[phonons alone in PBEsol, with the spins held in order, at 300 K] FePd5 [Cmmm, #65]: phonon-limited resistivity at 300 K = 5.18 μΩ cm, phonon-limited mean free path of electrons at 300 K = 36.8 nm